Simulation summary

We ran HSE06 on ZnHfN2 (P3m1) and found that its magnetic moment is 0.00 μB per formula unit.

We ran r2SCAN on MoMn₂Al (P4/mmm) (remark: doubtful) and found that its magnetic moment is 5.36 μB per formula unit.

When V₂MoWO₁₀ (P4̄) is calculated with HSE06 (remark: another spin order may be lower), the magnetic moment is 2.00 μB per formula unit.

When Fe₄B₆O₁₃ (Cm) is calculated with r2SCAN+U (remark: the magnetic order is undecided), the magnetic moment is 0.00 μB per formula unit.

When Ti₅N₆ (Cmmm) is calculated with r2SCAN, the magnetic moment is 0.00 μB per formula unit.

When chromium(III) oxychloride (CrOCl) (Pmmn) is calculated with MS2 (remark: in its own antiferromagnetic order), the magnetic moment is 0.00 μB per formula unit.

When RuNb₂O₇ (P1) is calculated with r2SCAN+rVV10, the magnetic moment is 0.00 μB per formula unit.

We ran r2SCAN on YPaAl₂C₃ (P2₁/m) and found that its magnetic moment is 0.00 μB per formula unit.

We ran r2SCAN on La3B6C2N (C2/m) and found that its magnetic moment is 0.00 μB per formula unit.

We ran r2SCAN+rVV10 on Ca₂Au₂SiAs (P6̄m2) and found that its magnetic moment is 0.00 μB per formula unit.

We ran r2SCAN on Fe2Co3Pt3 (P4mm) (remark: another spin order may be lower) and found that its magnetic moment is 12.54 μB per formula unit.

We ran r2SCAN on Zr₅Pb₂B₈ (P3m1) and found that its magnetic moment is 0.00 μB per formula unit.

When Eu3Hf3Sb4 (P-31m) is calculated with r2SCAN (remark: the magnetic order is undecided), the magnetic moment is 20.96 μB per formula unit.

When AgP₃ (I4̄2d) is calculated with r2SCAN+rVV10, the magnetic moment is 0.00 μB per formula unit.

We ran PBEsol+SOC on FePt₂Ga (I4/mmm) and found that its magnetic moment is 3.26 μB per formula unit.

When CaRh₂Sn (Fm3̄m) is calculated with r2SCAN, the magnetic moment is 0.00 μB per formula unit.

We ran r2SCAN+rVV10 on LiBaCuSnS₄ (I4̄) and found that its magnetic moment is 0.00 μB per formula unit.

When MnBi (P63/mmc) is calculated with PBE, the magnetic moment is 3.5 μB per formula unit.

When FeB-type GdCu is calculated with r2SCAN (remark: the magnetic order is undecided), the magnetic moment is 7.9 μB per formula unit.

We ran r2SCAN on LaHg6 (P4/mmm) and found that its magnetic moment is 0.00 μB per formula unit.

When Li3NbO3 (Pmn21) is calculated with r2SCAN, the magnetic moment is 0.00 μB per formula unit.

We ran r2SCAN on CuCrVO₄ (Imma) and found that its magnetic moment is 0.00 μB per formula unit.

When Mo₂SbS₂ (P2₁/m) is calculated with PBEsol, the magnetic moment is 0.00 μB per formula unit.

When HfCrNO (R3m) is calculated with LDA (remark: another spin order may be lower), the magnetic moment is 1.00 μB per formula unit.

When Eu₂Lu₄Zn₃Al₃ (I4/mmm) is calculated with PBE, the magnetic moment is 0.00 μB per formula unit.

When La₅Ge₃ (P6₃/mcm) is calculated with revTPSS, the magnetic moment is 0.00 μB per formula unit.

When ZrCl4 (P21/c) is calculated with r2SCAN+D4, the magnetic moment is 0.00 μB per formula unit.

We ran r2SCAN+rVV10 on Li₇Ag₅Sc₄Sn₄O₂₀ (C2/m) and found that its magnetic moment is 0.00 μB per formula unit.

When KMoBr₆ (R3̄m) is calculated with MS0 (remark: another spin order may be lower), the magnetic moment is 1.00 μB per formula unit.

We ran r2SCAN on ZnAl₃O₅ (P2₁/c) and found that its magnetic moment is 0.00 μB per formula unit.

When Nb4MnAs (P4/mcc) is calculated with PBE, the magnetic moment is 0.00 μB per formula unit.

We ran r2SCAN on CoAlGe (P4/nmm) and found that its magnetic moment is 0.00 μB per formula unit.